Calculated properties

BeCd3SeTe3 (Amm2) | r²SCAN | volume of the unit cell (16 atoms): 483.7 Å³
hafnium germanate (P21/c) | SevenNet-l3i5 (machine-learned potential) | cell volume V: 134.0 Å³ | number of atoms in the cell: 12
Zr3AlCN (P-3m1) | r²SCAN | unit cell volume (Z = 2): 185.5 Å³
titanium nitride fluoride (Pbcm) | r²SCAN | unit cell volume: 124.7 Å³ | number of atoms in the cell: 12
corrosive sublimate (P42/mnm) | r²SCAN | cell volume: 173.0 Å³ | number of formula units Z: 2
lithium cyanide (Pmmn) | GGA-PBEsol | cell volume: 68.52 Å³ | number of atoms in the cell: 6 | volume per atom: 11.42 Å³
lutetium gallium oxide (LuGaO3) (R-3c) | HSE | cell volume V (hexagonal axes): 322.7 Å³ | number of atoms in the cell: 30
Ca2SbPtN2 (Pmmm) | r²SCAN | cell volume (6 atoms): 109.5 Å³
ZrNbIr2Sn2 intermetallic (R3m) | r²SCAN | unit cell volume (hexagonal axes, Z = 3): 371.5 Å³
lithium thallium titanium fluoride (LiTlTiF6) (P312) | r²SCAN | cell volume (9 atoms): 140.7 Å³
C11H12Cl4CuN2 (C2/c) | r2SCAN+rVV10 | conventional cell volume (Z = 4): 1369 Å³
Ba6SnN2Te (P-6m2) | r2SCAN+rVV10 | unit cell volume: 330.3 Å³ | number of atoms in the cell: 10
iridium(IV) selenide (P42/mnm) | GGA-PBEsol | cell volume (6 atoms): 122.3 Å³
Pb4Ga4GeS12 (P-421c) | PET-OMAD-S (machine-learned potential) | unit cell volume: 964.7 Å³ | number of formula units Z: 2
zinc gallium zirconium nitride (ZnGa2ZrN4) (P3m1) | HSE | unit cell volume (8 atoms): 94.56 Å³
potassium copper selenide (KCu4Se3) (P4/mmm) | r²SCAN | unit cell volume: 155.4 Å³ | number of atoms in the cell: 8 | volume per atom: 19.42 Å³
Hf3Ir2Cu intermetallic (P4/mmm) | optB86b-vdW | unit cell volume (6 atoms): 102.5 Å³
Ag31N16S8O16I (P1) | r2SCANh | cell volume V (72 atoms): 1094 Å³
cadmium mercury selenide (Cd2HgSe3) (P3m1) | PET-OMat-S (machine-learned potential) | unit cell volume: 362.4 Å³ | number of formula units Z: 2
Ti4AuSiN2 (P-6m2) | mBEEF | volume of the unit cell: 101.1 Å³ | number of atoms in the cell: 8 | volume per atom: 12.63 Å³
zinc mercury oxide (Zn2HgO3) (C2/m) | r2SCAN+D3(BJ)-ATM | volume of the conventional unit cell: 143.1 Å³ | number of formula units Z: 2
dibismuth tritelluride (R-3m) | r2SCAN+rVV10 | volume of the conventional unit cell (hexagonal axes, Z = 3): 526.7 Å³ | volume per atom: 35.11 Å³
scandium calcium tantalum oxide (ScCa2TaO6) (P4/mmm) | r²SCAN | cell volume V (Z = 1): 129.3 Å³ | volume per atom: 12.93 Å³
Ba2TiSnS6 (R-3) | PET-OMat-S (machine-learned potential) | cell volume (hexagonal axes, Z = 3): 732.3 Å³
Ba4La2SiTe5 (P-3m1) | r2SCAN+rVV10 | unit-cell volume (Z = 1): 468.8 Å³ | volume per atom: 39.07 Å³
ordered Mg0.25Zn0.5Hg0.25S0.25Te0.75 (Amm2) | GGA-PBEsol | unit cell volume (16 atoms): 455.1 Å³
MnCo2In3 intermetallic (P4/mmm) | SevenNet-0 (machine-learned potential) | unit cell volume (Z = 1): 98.18 Å³ | volume per atom: 16.36 Å³
titanium tungsten aluminum carbide (TiWAlC) (P63mc) | GGA-PBEsol | unit-cell volume: 105.3 Å³ | number of atoms in the cell: 8
C16H15FN2Pd (C2/c) | r2SCAN+rVV10 | volume of the conventional unit cell: 1382 Å³ | number of atoms in the cell: 140
PdCuBe4 intermetallic (F-43m) | r2SCAN+rVV10 | cell volume V: 223.9 Å³ | number of atoms in the cell: 24
β′-AgCd | MS2 | unit cell volume (Z = 1): 36.23 Å³
CaCo5 intermetallic (P6/mmm) | GGA-PBEsol | volume of the unit cell: 79.61 Å³ | number of atoms in the cell: 6